With r2SCAN+U, we obtain for Ra2AmWO6 (space group Fm-3m, #225) an energy above hull of 2 meV/atom, a states at Fermi level of 0.19 per eV per atom, an unenhanced Sommerfeld coefficient of 4.5 mJ/(mol K²), a density of 10.04 g/cm³ and a states at Fermi level with spin-orbit coupling of 0.20 per eV per atom.
Calculations on FePb2 (space group P42/mnm, #136) with PBEsol+DMFT (remark: not the ground state) yield an electronic heat capacity coefficient γ of 15.372 mJ/(mol K²).
With r2SCAN meta-GGA, we obtain for SrGa4Sn4 (space group P42/nmc, #137) an energy above hull of 166 meV/atom, a cohesive energy of 3.01 eV/atom, a states at Fermi level of 0.32 per eV per atom, an unenhanced Sommerfeld coefficient of 6.75 mJ/(mol K²), a density of 6.25 g/cm³ and a formation energy with spin-orbit coupling of -0.098 eV/atom.
With r2SCAN+rVV10, we obtain for LaAuTe2 (space group Pbcm, #57) a vibrational entropy (50 K) of 41.2 J/(mol K), a vibrational entropy (100 K) of 91.2 J/(mol K), a vibrational entropy (200 K) of 154.0 J/(mol K), a vibrational entropy (298 K) of 192.8 J/(mol K), a vibrational entropy (600 K) of 261.6 J/(mol K) and a vibrational entropy (1000 K) of 312.4 J/(mol K).
With PBEsol+DMFT, we obtain for BaLaTi2O6 (space group P4/mmm, #123) an electronic heat capacity coefficient γ of 11.78 mJ/(mol K²).
Calculations on CaAu11Si (space group C2/m, #12) with r2SCAN meta-GGA yield an energy above hull of 40 meV/atom, a cohesive energy of 3.59 eV/atom, a states at Fermi level of 0.30 per eV per atom, an unenhanced Sommerfeld coefficient of 9.1 mJ/(mol K²), a density of 15.24 g/cm³ and a formation energy with spin-orbit coupling of -0.181 eV/atom.
Calculations on Na8SnP4 (space group Fd-3m, #227) with r2SCAN meta-GGA yield a vibrational entropy (50 K) of 43 J/(mol K), a vibrational entropy (100 K) of 147 J/(mol K), a vibrational entropy (200 K) of 321 J/(mol K), a vibrational entropy (298 K) of 439 J/(mol K), a vibrational entropy (600 K) of 659 J/(mol K) and a vibrational entropy (1000 K) of 824 J/(mol K).
With r2SCAN+U, we obtain for MgCoO2 (space group P21/m, #11) a vibrational entropy (50 K) of 1.6 J/(mol K), a vibrational entropy (100 K) of 10.4 J/(mol K), a vibrational entropy (200 K) of 40.0 J/(mol K), a vibrational entropy (298 K) of 68.0 J/(mol K), a vibrational entropy (600 K) of 128.8 J/(mol K) and a vibrational entropy (1000 K) of 178.0 J/(mol K).